Computed values

RPBE run on NaInSe2(110) surface [I-42d] (remark: relaxed again to a c axis 14% longer than its try's) finished: adsorption energy of C by RPBE = 5.06 eV